Computed values

Compound, Symmetry, Case, Functional, Remark, Result
LiYbCu2P2, P-3m1, -, DFT-r2SCAN, -, "sizes of spin moments (with spin-orbit coupling, Yb) 0.23 μB"
monoclinic Ba2GeP2, P2_1/c, -, r2SCAN+rVV10, without LO-TO splitting, highest zone-center phonon 368 cm-1
"Sn(110)/Ru(10-11) interface, lattice match 4", -, -, r2SCAN+rVV10, -, work of separation 3.26 J/m²; shortest distance across 2.59 Å; contact potential -0.471 eV
CoNi3Sn2, P-3m1, -, HISS, -, theoretical band gap 0.00 eV
cubic NaYRuH6, F-43m, "Ru_Y, in the growth that favours it most", r2SCAN with HSE06 band edges, further charges may be stable, formation energy with Fermi level at valence band top (charge +1) 5.20 eV; formation energy with Fermi level at valence band top (charge 0) 7.00 eV; formation energy with Fermi level at valence band top (charge -1) 9.40 eV; formation energy with Fermi level at valence band top (charge -2) 12.92 eV; formation energy with Fermi level at valence band top (charge -3) 16.97 eV
cubic Mg3NiO4, Pm-3m, -, r2SCAN+U shifted to the HSE06 gap, -, onset of direct absorption at 10 per μm 5.48 eV; direct absorption at 589 nm 0.00 per μm; efficiency of an ideal solar cell 0.5 μm thick by direct absorption 0.0 %
monoclinic Cu2MgSiSe3S, Cm, Zn_Cu, r2SCAN with HSE06 band edges, further charges may be stable, unpaired electrons (charge +1) 0.00; unpaired electrons (charge 0) 1
orthorhombic RhIrPt14, Amm2, -, DFT-r2SCAN, -, resistivity times mean free path along worst axis 11.1 ×10⁻¹⁶ Ω m²; spin polarisation of current -7 %
TbRh2Si2, I4/mmm, -, DFT-r2SCAN, -, mean Bader charge (Tb) 1.66 e; mean Bader charge (Rh) -1.05 e; mean Bader charge (Si) 0.22 e
orthorhombic Rh5IrAl6, Cmmm, -, DFT-r2SCAN, -, unscreened plasma energy of free electrons 4.71 eV; lowest plasmon 20.05 eV; sunlight absorbed by an opaque piece 48 %; daylight through a 10 nm film 33 %; width of hyperbolic range 0.00 eV; mean interband ε2 from 800 to 2500 nm 21
HgCd4Se5, R3m, -, r2SCAN + spin-orbit coupling, "The undoped crystal's own electrons and holes change the coefficient by 10 μV/K or more up to 10¹⁸ per cm³ at 600 K and up to 10¹⁹ at 900 K, and the second set's often at heavier doping and lower temperature too. Those values, of which some even have their sign reversed, hang on the gap, and on giving electrons and holes the same relaxation time. r2SCAN usually makes a gap too narrow. HSE06 gives these bands a gap of 0.86 eV", undoped carriers of each sign (300 K) 7.4e+14 per cm³; undoped carriers of each sign (600 K) 1.5e+17 per cm³; undoped carriers of each sign (900 K) 1.2e+18 per cm³
orthorhombic Al5N2As3, Imm2, -, DFT-PBEsol, -, lowest optical phonon at the zone centre (negative if imaginary) 85.95 cm⁻¹